Calculated properties

## Mn4ZnSSeTe3 (space group Cm)
MACE-MPA-0 (machine-learned potential) results
remark: not the ground state
unit-cell volume (Z = 2): 573.8 Å³
volume per atom: 28.69 Å³

## IrNi (space group Pmmn)
HSE06 results
unit-cell volume (Z = 2): 49.48 Å³